tetragonal RbAlF₄(001)/hexagonal ZnO(101̄0) by r²SCAN+rVV10 with HSE06 band edges => valence band discontinuity ΔE_v (positive if higher in RbAlF₄) -0.851 eV, conduction band discontinuity ΔE_c (positive if higher in RbAlF₄) 6.29 eV
InSe(0001) [P6₃/mmc]/monoclinic Zn₃Mo₂O₉(001) by r²SCAN+rVV10 with HSE06 band edges => valence band discontinuity ΔE_v (positive if higher in InSe) 1.31 eV, conduction band discontinuity ΔE_c (positive if higher in InSe) -1.98 eV
tetragonal SnO(001)/tetragonal Ga₂AsP(100) [zincblende (110)] by r²SCAN+rVV10 with HSE06 band edges => valence band discontinuity ΔE_v (positive if higher in SnO) 0.17 eV, conduction band discontinuity ΔE_c (positive if higher in SnO) -1.35 eV
hexagonal MoTe₂(0001)/cubic CdSe(110) by r²SCAN+rVV10 with HSE06 band edges => valence band discontinuity ΔE_v (positive if higher in MoTe₂) 0.87 eV, conduction band discontinuity ΔE_c (positive if higher in MoTe₂) 0.69 eV
cubic Mg₂Ge(111)/hexagonal Si₃N₄(0001) by r²SCAN+rVV10 with HSE06 band edges => valence band discontinuity ΔE_v (positive if higher in Mg₂Ge) 1.82 eV, conduction band discontinuity ΔE_c (positive if higher in Mg₂Ge) -3.55 eV
orthorhombic Rh₂O₃(100)/orthorhombic Cs₂S(100) by r²SCAN+rVV10 with HSE06 band edges => valence band discontinuity ΔE_v (positive if higher in Rh₂O₃) -0.19 eV, conduction band discontinuity ΔE_c (positive if higher in Rh₂O₃) -0.85 eV
rhombohedral TlBiS₂(101̄4)/cubic PbSe(110) by r²SCAN+rVV10 with HSE06 band edges => valence band discontinuity ΔE_v (positive if higher in TlBiS₂) -0.0436 eV, conduction band discontinuity ΔE_c (positive if higher in TlBiS₂) 0.0424 eV
hexagonal InGaO₃(112̄0)/tetragonal AlGaAs₂(100) [zincblende (110)] by r²SCAN+rVV10 with HSE06 band edges => valence band discontinuity ΔE_v (positive if higher in InGaO₃) -3.18 eV, conduction band discontinuity ΔE_c (positive if higher in InGaO₃) -1.64 eV
4H SiC(112̄0)/cubic Bi₄Ge₃O₁₂(100) by r²SCAN+rVV10 with HSE06 band edges => valence band discontinuity ΔE_v (positive if higher in SiC) 1.00 eV
orthorhombic P(010)/rhombohedral RbHoS₂(112̄0) by r²SCAN+rVV10 with HSE06 band edges (remark: 4f levels left out) => valence band discontinuity ΔE_v (positive if higher in P) 1.14 eV, conduction band discontinuity ΔE_c (positive if higher in P) -1.62 eV
Fm-3m CeO2(111) on Cmcm BaZnOS(001) by r²SCAN+rVV10 with HSE06 band edges => valence band discontinuity ΔE_v (positive if higher in CeO₂) -2.39 eV, conduction band discontinuity ΔE_c (positive if higher in CeO₂) -2.29 eV
cubic Si(110)/orthorhombic ZnSb(100) by r²SCAN+rVV10 with HSE06 band edges => valence band discontinuity ΔE_v (positive if higher in Si) -0.195 eV, conduction band discontinuity ΔE_c (positive if higher in Si) 0.256 eV
tetragonal MgF₂(100)/cubic SrMnO₃(110) by r²SCAN+rVV10 with HSE06 band edges => valence band discontinuity ΔE_v (positive if higher in MgF₂) -3.08 eV, conduction band discontinuity ΔE_c (positive if higher in MgF₂) 4.60 eV
tetragonal ZnF₂(100)/cubic SrS(100) by r²SCAN+rVV10 with HSE06 band edges => valence band discontinuity ΔE_v (positive if higher in ZnF₂) -3.21 eV, conduction band discontinuity ΔE_c (positive if higher in ZnF₂) -0.470 eV
cubic BAs(111)B/cubic BeS(111)A, coincidence cell 4 by r²SCAN+rVV10 with dielectric-dependent hybrid r²SCAN band edges (remark: not checked against measurements) => valence band discontinuity ΔE_v (positive if higher in BAs) 2.33 eV
Pnma BaBr2(101) on Fd-3m Si(110), fit 2 by r²SCAN+rVV10 with HSE06 band edges => valence band discontinuity ΔE_v (positive if higher in BaBr₂) -2.54 eV, conduction band discontinuity ΔE_c (positive if higher in BaBr₂) 1.54 eV